DFT results

## hexagonal Pt$_3$Pd$_2$Eu [P6/mmm, #191]
DFT (r2SCAN) results
hull distance: 0.0 meV per atom
cohesive energy: 5.19 eV atom⁻¹
electronic density of states at the Fermi level N(E$_F$): 1.25 per eV per atom
band value of the electronic specific heat coefficient: 17.58 mJ/(mol K²)
ρ: 14.39 g/cm^3
formation energy with SOC: -0.609 eV atom⁻¹

## orthorhombic ordered BaSb$_{0.5}$As$_{0.5}$ [Cmcm, #63]
r2SCAN+rVV10 results
hull distance: 65 meV per atom
cohesive energy: 3.78 eV atom⁻¹
electronic density of states at the Fermi level N(E$_F$): 0.05 per eV per atom
band value of the electronic specific heat coefficient: 0.22 mJ/(mol K²)
ρ: 5.40 g/cm^3
formation energy with SOC: -1.208 eV atom⁻¹